BaSrCu2Sn4 (Amm2) by r²SCAN -> B0 52 GPa
Cl6CrK2Na (Fm-3m) by HSE06 -> largest absolute integrated magnetization in any Cr atomic sphere 2.74 Bohr magnetons
AgNa2P (Cmcm) by r²SCAN -> net magnetic moment μ 0.00 μB per atom
YTaON2 (P1) by r²SCAN -> density of states effective mass for electrons 0.60 mₑ, effective density of states in the conduction band at 300 K 1.2e+19 cm⁻³, CB1–CB2 separation 0.12 eV, effective mass (holes) 4.3 mₑ, mh* (DOS) 6.0 mₑ, effective density of states in the valence band at 300 K 3.7e+20 cm⁻³
KLi2NbS4 (I-42m) by r2SCAN+rVV10 -> E_form -1.36 eV atom⁻¹
CoGe2 (Cmce), (201) surface, no spin by r²SCAN -> WF 4.77 eV
B3O6Sc (C2) by r²SCAN -> E_hull 42 meV per atom, cohesive energy 6.84 eV atom⁻¹, density 2.51 g/cc
BiO8RbS2 (R-3) by r²SCAN -> mh* (ab plane) 7.1 mₑ, hole effective mass along c 6.8 mₑ
C6Cs2KN6Ru (Fm-3m) by SevenNet-0 (machine-learned potential) (remark: without LO-TO splitting) -> highest optical phonon frequency at Γ 2165 1/cm
Sc2Co3Si5 (C2/c), (010) surface by r²SCAN -> surface formation energy 1.67 J/m^2
BrH3S (R3m), +3% uniaxial strain along [1-100], other dimensions held by PET-OMat-S+D3(BJ) (machine-learned potential) -> lowest Γ-point phonon frequency excluding acoustic modes (imaginary reported as negative) 99.87 1/cm
TiZnGaAl (Pmmm) by r²SCAN -> plasma frequency along the a axis 5.4 eV, Drude plasma frequency along b 5.1 eV, Drude plasma energy ħω_p in the c direction 5.1 eV